Calculated properties

DFT (PBEsol) predicts that Be<sub>2</sub>Ti (P6/mmm) has a volume of the unit cell (3 atoms) of 33.49 Å³.

PET-OMAD-S (machine-learned potential) gives CaZnAl2 (R-3m) a unit cell volume (hexagonal axes) of 258.1 Å³ and a number of formula units Z of 3.

HSE06 hybrid DFT gives Pb<sub>4</sub>SSe<sub>2</sub>Te (R3m) a unit-cell volume (hexagonal axes) of 716.4 Å³, a number of formula units Z of 3 and a volume per atom of 29.85 Å³.

DFT (PBEsol) predicts that Sr<sub>3</sub>HfSn<sub>2</sub>O<sub>9</sub> (P4/mmm) has a cell volume (Z = 1) of 203.0 Å³.

r2SCAN meta-GGA predicts that Rh<sub>4</sub>PdZn<sub>5</sub> (P4/mmm) has a unit cell volume of 134.0 Å³ and a number of atoms in the cell of 10.

PET-MAD-S 1.6+D3(BJ) (machine-learned potential) predicts that Ti3Pt3Ge2Si (I-4m2) has a unit cell volume of 306.7 Å³ and a number of formula units Z of 2.

DFT (PBEsol) gives CuIn<sub>3</sub> (Immm) a volume of the conventional unit cell of 174.8 Å³ and a number of atoms in the cell of 8.

r2SCAN meta-GGA gives Ca3Ag2Zn7 (R-3m) a unit cell volume (hexagonal axes, Z = 3) of 681.5 Å³ and a volume per atom of 18.93 Å³.

rVV10 gives CoNiF<sub>2</sub>Br<sub>2</sub> (Pm) a volume of the conventional unit cell of 112.7 Å³ and a number of atoms in the cell of 6.

DFT-LDA predicts that Cd<sub>3</sub>Zn<sub>2</sub>Te<sub>5</sub> (I-4m2) has a volume of the unit cell (20 atoms) of 605.2 Å³.

EAM (force field) gives Fe<sub>12</sub>NiPd<sub>3</sub> (Pm-3m) a unit cell volume of 194.9 Å³ and a number of atoms in the cell of 16.

SevenNet-0 (machine-learned potential) predicts that LuDyO<sub>4</sub> (Cm) (remark: doubtful: it relaxed to a cell whose proportions differ from the given one's by over 8%) has a cell volume V of 150.5 Å³ and a number of formula units Z of 2.